compound; symmetry; theory; result
Sc4RuCu2; R-3m; r²SCAN; "energy above hull (E_hull) 79 meV/atom; cohesion energy 4.61 eV per atom; DOS at the Fermi level 0.71 per eV per atom; bare Sommerfeld coefficient 11.76 mJ/(mol K²); density 5.18 g/cc"
Au3Pd4Mn2; #12; r²SCAN; "energy above hull (E_hull) 17 meV/atom; cohesion energy 4.04 eV per atom; DOS at the Fermi level 0.26 per eV per atom; bare Sommerfeld coefficient 5.49 mJ/(mol K²); density 13.19 g/cc; ΔHf (incl. SOC) -0.360 eV per atom"
CuNi4Ca; #216; r²SCAN; "energy above hull (E_hull) 120 meV/atom; cohesion energy 4.07 eV per atom; DOS at the Fermi level 0.73 per eV per atom; bare Sommerfeld coefficient 10.32 mJ/(mol K²); density 7.09 g/cc"
Sc6Sn2O; Fm-3m; r²SCAN; "energy above hull (E_hull) 47 meV/atom; cohesion energy 4.84 eV per atom; DOS at the Fermi level 0.53 per eV per atom; bare Sommerfeld coefficient 11.16 mJ/(mol K²); density 4.84 g/cc; ΔHf (incl. SOC) -1.119 eV per atom"
Ca3Pd4P4; Pmmm; r²SCAN; "energy above hull (E_hull) 0.0 meV/atom; cohesion energy 4.35 eV per atom; DOS at the Fermi level 0.29 per eV per atom; bare Sommerfeld coefficient 7.4 mJ/(mol K²); density 5.54 g/cc"
SnZn2Ag8; #10; r²SCAN; "energy above hull (E_hull) 76 meV/atom; cohesion energy 2.60 eV per atom; DOS at the Fermi level 0.27 per eV per atom; bare Sommerfeld coefficient 7.0 mJ/(mol K²); density 9.30 g/cc; ΔHf (incl. SOC) 0.056 eV per atom"
TiBa3P3; #64; r2SCAN+rVV10; "energy above hull (E_hull) 34 meV/atom; cohesion energy 4.45 eV per atom; DOS at the Fermi level 0.49 per eV per atom; bare Sommerfeld coefficient 8.12 mJ/(mol K²); density 4.29 g/cc"
CoMn4Ti5; #123; r²SCAN; "energy above hull (E_hull) 6 meV/atom; cohesion energy 4.29 eV per atom; DOS at the Fermi level 0.72 per eV per atom; bare Sommerfeld coefficient 17.0 mJ/(mol K²); density 6.40 g/cc"
ordered LaIn0.8Ga0.2; #123; r²SCAN; "energy above hull (E_hull) 32 meV/atom; cohesion energy 3.84 eV per atom; DOS at the Fermi level 0.44 per eV per atom; bare Sommerfeld coefficient 2.08 mJ/(mol K²); density 6.75 g/cc"
CsCl-type MgPd; Pm-3m; r²SCAN; "energy above hull (E_hull) 0.0 meV/atom; cohesion energy 3.62 eV per atom; DOS at the Fermi level 0.40 per eV per atom; bare Sommerfeld coefficient 1.88 mJ/(mol K²); density 6.91 g/cc"
Zn2Pt9Hf; #123; r²SCAN; "energy above hull (E_hull) 7 meV/atom; cohesion energy 5.68 eV per atom; DOS at the Fermi level 0.70 per eV per atom; bare Sommerfeld coefficient 19.8 mJ/(mol K²); density 18.8 g/cc; ΔHf (incl. SOC) -0.620 eV per atom"
WPt9Zn2; P4/mmm; r²SCAN; "energy above hull (E_hull) 0.0 meV/atom; cohesion energy 5.54 eV per atom; DOS at the Fermi level 0.61 per eV per atom; bare Sommerfeld coefficient 17.2 mJ/(mol K²); density 19.17 g/cc; ΔHf (incl. SOC) -0.344 eV per atom"